{"compound": "Ta2Fe3Ir", "space_group": "P63/mmc", "method": "r2SCAN + spin-orbit coupling", "m_orb(Fe) for M ∥ c [μ_B]": 0.083, "orbital contribution to the Fe magnetic moment with spins oriented along the a axis [μ_B]": 0.111}
{"compound": "rhombohedral ZnTiO3(10-14)/tetragonal Ba3SiO5(112) interface", "method": "r2SCAN+rVV10", "interfacial work of separation [J m-2]": 0.77, "shortest interatomic distance across the interface [Å]": 1.81, "potential step due to the interface dipole [eV]": 1.73}
{"compound": "TiC(100)/antimonene monolayer", "method": "r2SCAN+rVV10", "rigid work of separation [J m-2]": 0.574, "vertical distance between the monolayer and the surface [Å]": 2.81, "contact work function [eV]": 4.63, "shift of the vacuum level caused by the 2D overlayer [eV]": -0.329}
{"compound": "CeCu6O8Br", "space_group": "Fm-3m", "method": "r2SCAN meta-GGA", "reflectance (λ = 450 nm) [%]": 25, "reflectance (λ = 550 nm) [%]": 25, "reflectance (λ = 633 nm) [%]": 27, "reflectance (λ = 650 nm) [%]": 26}
{"compound": "LiMgCuGa", "space_group": "F-43m", "method": "DFT (PBEsol)", "density ρ [g/cm^3]": 4.82, "energy above the convex hull of competing phases [meV atom⁻¹]": 21, "Fermi-level density of states [per eV per atom]": 0.23}
{"compound": "R-3m RbTbSe2(10-11) on P63mc ZnO(10-10)", "method": "r2SCAN+rVV10 with HSE06 band edges", "remark": "4f levels left out", "valence band step from ZnO to RbTbSe2 [eV]": 1.00, "conduction band step from ZnO to RbTbSe2 [eV]": 1.02}
{"compound": "HZO (HfZrO4)", "space_group": "I41md", "method": "r2SCAN meta-GGA", "electronic dielectric constant": 4.91, "ε_ion": 69.3, "index of refraction": 2.21, "birefringence magnitude": 0.120, "normal-incidence reflectance below the band gap": 0.143, "electronic contribution to the polarizability [Å³ per formula unit]": 9.07}
{"compound": "W2Nb2VCr3C6", "space_group": "Pm", "method": "HSEsol", "density of electronic states g(E) within roughly 0.4 eV on either side of the Fermi level [states/eV per atom]": 0.453}
{"compound": "Zn2SiS4", "space_group": "I-42m", "system": "electrons", "method": "HSE06 + spin-orbit coupling", "thermopower at 900 K for a doping level of 1e+18 cm⁻³ [μV/K]": -547, "thermopower at 900 K for a doping level of 1e+19 cm⁻³ [μV/K]": -353, "thermopower at 900 K for a doping level of 1e+20 cm⁻³ [μV/K]": -195, "thermopower at 900 K for a doping level of 1e+21 cm⁻³ [μV/K]": -116}
{"compound": "Mg4CdS5", "space_group": "I-4m2", "method": "r2SCAN meta-GGA", "E_above_hull [meV atom⁻¹]": 27, "cohesive energy [eV atom⁻¹]": 3.75, "density ρ [g/cm^3]": 2.65}
{"compound": "InTi3N2", "space_group": "P63/mmc", "method": "r2SCAN with the coupling to phonons", "r2SCAN electronic specific heat coefficient γ, including any spin-orbit correction [mJ/(mol K²)]": 13.22}
{"compound": "yttrium oxyselenide (Y2O2Se)", "space_group": "P-3m1", "method": "ωB97X", "calculated energy band gap [eV]": 7.83}
{"compound": "hafnium germanate (HfGeO4)", "space_group": "I41/amd", "method": "DFT (PBEsol)", "calculated minimum vertical band gap [eV]": 4.184}
{"compound": "La3Ni2Ga4", "space_group": "C2/m", "method": "r2SCAN meta-GGA", "CIE 1976 lightness": 77, "CIE a*": 2, "colour coordinate b*": -2, "CIE 1976 a,b chroma": 3}
{"compound": "Li5MoBr8", "space_group": "Cmmm", "method": "r2SCAN+U", "largest on-site spin moment (sphere-integrated) [μ_B]": 2.34}
{"compound": "TiNi3SiGe", "space_group": "P-6m2", "method": "RPA@r2SCAN", "formation energy from the elements [eV atom⁻¹]": -0.18}
{"compound": "Cs2RbTaS2Se2", "space_group": "Fmm2", "method": "DFT-LDA", "formation energy from the elements [eV atom⁻¹]": -1.36}
{"compound": "potassium metaarsenate (KAsO3)", "space_group": "P-1", "method": "r2SCAN meta-GGA", "number of electrons in occupied 2p states per O atom": 5.0, "occupied O 2p band center relative to the valence band maximum [eV]": -1.81}
{"compound": "strontium ferrate(IV) (SrFeO3)", "space_group": "C2/m", "method": "r2SCAN+U", "⟨q_Bader⟩(Sr) [e]": 1.65, "⟨q_Bader⟩(Fe) [e]": 1.95, "⟨q_Bader⟩(O) [e]": -1.20}
{"compound": "Au3PdSn3", "space_group": "R-3", "method": "HSE06 hybrid DFT", "calculated energy band gap [eV]": 0.00}
{"compound": "AuF4", "space_group": "Fdd2", "method": "r2SCAN meta-GGA", "E_above_hull [meV atom⁻¹]": 39, "cohesive energy [eV atom⁻¹]": 2.37, "density ρ [g/cm^3]": 6.52, "ΔH_f (incl. SOC) [eV atom⁻¹]": -1.028}
{"compound": "ZrPS", "space_group": "C2/m", "system": "neutral Zr interstitial, 30-atom cell", "method": "DFT (PBEsol)", "density of electronic states g(E) within roughly 0.4 eV on either side of the Fermi level [states/eV per atom]": 0.245}
{"compound": "BaNiRhSb2", "space_group": "I-4m2", "method": "r2SCAN meta-GGA", "reflectance (λ = 450 nm) [%]": 35, "reflectance (λ = 550 nm) [%]": 40, "reflectance (λ = 633 nm) [%]": 44, "reflectance (λ = 650 nm) [%]": 46}
{"compound": "LaYSeP", "space_group": "R3m", "method": "DFT-LDA", "density of electronic states g(E) within roughly 0.2 eV on either side of the Fermi level [states/eV per atom]": 0.329, "average electron speed at the Fermi level [10⁵ m/s]": 7.118}